* LiSbO3 (space group Pnna): r2SCAN meta-GGA bulk modulus 116 GPa